Computed values

We ran r²SCAN+U on NiZnMg14O16 [P4/mmm, #123] and found that its highest phonon frequency is 688 cm-1, its highest longitudinal phonon frequency at gamma is 685 cm-1, its mean phonon frequency is 388 cm-1, its Debye temperature of the mean phonon frequency is 745 K, its widest phonon gap is 0 cm-1 and its zero point energy is 72.2 meV/atom.